Computed values

Task: estimate the r²SCAN result for SrTa3O4 in P4mm.
Answer: magnetic moment 0.00 μB per formula unit

Q: What does r²SCAN give for BaPd3Ga2 in P6/mmm?
A: The magnetic moment is 0.00 μB/formula unit.

Task: estimate the r²SCAN result for Mg5ZrAg4 in P4/mmm.
Answer: magnetic moment 0.00 μB/formula unit

Q: What does r²SCAN give for CsCu5Se3 in Pmma?
A: The total magnetic moment is 0.00 μB/formula unit.

Task: estimate the r²SCAN+rVV10 result for AuTaSe in Cc (remark: the magnetic order is undecided).
Answer: total magnetic moment 0.21 μB/formula unit

Q: What does r²SCAN give for LuGa3O6 in R-3m?
A: The total magnetic moment per formula unit is 0.00 μB.

Q: What does r²SCAN give for Y3CoO6 in Cmc21?
A: The magnetic moment per formula unit is 4.0 μB.

Task: estimate the r²SCAN result for ReCoOsIr5 in P4/nmm.
Answer: net magnetic moment 0.00 μB/formula unit

Q: What does r²SCAN give for FeNi3Cu4 in C2/m?
A: The total spin moment is 0.00 μB/formula unit.

Task: estimate the GGA-PBE result for Ni2BeSi in P21.
Answer: magnetic moment 0.00 μB/formula unit

Task: estimate the GGA-PBE result for TmNi4B4 in P42/nmc (remark: 4f moments left out).
Answer: magnetic moment 0.00 μB/formula unit

Task: estimate the GGA-PBEsol result for MnIrSn in F-43m (remark: in its own antiferromagnetic order).
Answer: magnetic moment per formula unit 0.00 μB

Task: estimate the r²SCAN+rVV10 result for Ca3PI3 in Pm-3m.
Answer: total magnetic moment per formula unit 0.00 μB

Task: estimate the r²SCAN+rVV10 result for CuHgPCl in P21/c.
Answer: net moment per formula unit 0.00 μB

Q: What does revTPSS give for C15 TaCo2?
A: The magnetic moment is 0.67 μB/formula unit.

Task: estimate the r²SCAN result for Tb2Ir3Si in P63/mmc (remark: 4f moments left out).
Answer: net magnetic moment 0.00 μB/formula unit

Q: What does GGA-PBE give for YB2C2 in P4/mbm?
A: The net moment per formula unit is 0.00 μB.

Q: What does r²SCAN give for BiRuO4 in C2/c?
A: The magnetic moment per formula unit is 0.00 μB.

Q: What does r²SCAN give for Cs2AgVS4 in Fddd?
A: The total magnetic moment per formula unit is 0.00 μB.

Q: What does r²SCAN+U give for PdCrTiO6 in P42nm?
A: The net moment per formula unit is 2.00 μB.

Task: estimate the r²SCAN result for Hf2TlC in P63/mmc.
Answer: total spin moment 0.00 μB/formula unit

Q: What does GGA-PBE give for VNbO4 in Cmmm (remark: other calculations of this phase find no net moment)?
A: The total magnetic moment is 1.89 μB/formula unit.

Q: What does r²SCAN give for EuMg2Au4 in I4/mmm?
A: The net moment is 7.04 μB/formula unit.

Q: What does GGA-PBE give for Pt8B7 in Cm?
A: The net magnetic moment is 0.00 μB/formula unit.